SrIn2As2 (P63/mmc); r2SCAN meta-GGA; volume of the unit cell 285.1 Å³; number of atoms in the cell 10; volume per atom 28.51 Å³
Li3Ni6Cu3Si4 (F-43m); r2SCAN meta-GGA; volume of the unit cell 1368 Å³; number of formula units Z 8
CsPbI2Br (Pnma); revPBE; volume of the unit cell (20 atoms) 1008 Å³
BaWON2 (Pna21); r²SCANh; volume of the unit cell 290.0 Å³; number of atoms in the cell 20; volume per atom 14.50 Å³
MoW2O9 (P-3m1); PET-OMAD-S (machine-learned potential); volume of the unit cell 164.8 Å³; number of atoms in the cell 12
In2Ga2Sb3As (Pm); r²SCAN+D3(BJ); volume of the unit cell 239.1 Å³; number of formula units Z 1
RbAu2PSe4 (I222); r2SCAN meta-GGA; volume of the unit cell 475.0 Å³; number of atoms in the cell 16; volume per atom 29.69 Å³
PdHfO3 (R-3); DFT (PBE); volume of the unit cell (hexagonal axes, Z = 6) 385.9 Å³; volume per atom 12.86 Å³
HfVO4 (I-4m2); DFT (PBEsol); volume of the unit cell 146.7 Å³; number of formula units Z 2
SrIrPtAl5 (Imm2); r2SCAN meta-GGA; volume of the unit cell 304.2 Å³; number of formula units Z 2
BAl2N3 (P3m1); DFT (PBE); volume of the unit cell 54.85 Å³; number of formula units Z 1
RhAsTe (P213); DFT (PBEsol); volume of the unit cell 232.7 Å³; number of atoms in the cell 12
CoSn4 (Ccce); r2SCAN meta-GGA; volume of the unit cell (Z = 4) 447.4 Å³
ZnSiO3 (P-1); HISS; volume of the unit cell 124.5 Å³; number of formula units Z 2; volume per atom 12.45 Å³
CaLa2Al (Cmcm); r2SCAN meta-GGA; volume of the unit cell (16 atoms) 586.1 Å³; volume per atom 36.63 Å³
rock-salt GeTe; SCAN; volume of the unit cell (8 atoms) 208.2 Å³